Calculated properties

- hexagonal Cr₄₇C₄₈S (#189): PBEsol conventional cell volume 775.7 Å³, number of formula units Z 1
- rhombohedral SnPd₂Ca (#166): r²SCAN+rVV10 conventional cell volume (hexagonal axes) 246.3 Å³, number of atoms in the cell 12
- orthorhombic Sn₃Sb (#47): r2SCAN conventional cell volume (Z = 1) 114.9 Å³
- tetragonal Mn₂YGeSi (#107): AM05 conventional cell volume (Z = 2) 156.0 Å³
- orthorhombic MoTiH (#38): PET-OMat-S (machine-learned potential) conventional cell volume 70.36 Å³, number of atoms in the cell 6, volume per atom 11.73 Å³
- cubic Os₂In₂O₇ (#227): SevenNet-0 (machine-learned potential) conventional cell volume (Z = 8) 1049 Å³
- AgNiP (P-6m2): HSE06 conventional cell volume (Z = 1) 44.09 Å³
- trigonal InGeSbI₆ (#149): r²SCAN+SOC conventional cell volume 387.3 Å³, number of atoms in the cell 9, volume per atom 43.04 Å³
- La2Y4O9 (C2/m): r2SCAN conventional cell volume (Z = 2) 445.5 Å³
- monoclinic NiHg₇Cu₈Ag₈Ge₈S₃₂ (#5): r2SCAN conventional cell volume 2707 Å³, number of formula units Z 2, volume per atom 21.15 Å³
- triclinic MoTe₃O₁₂ (#2): r²SCAN+rVV10 conventional cell volume 184.3 Å³, number of atoms in the cell 16, volume per atom 11.52 Å³
- Sn (P63/mmc): PBE conventional cell volume 291.5 Å³, number of atoms in the cell 8, volume per atom 36.44 Å³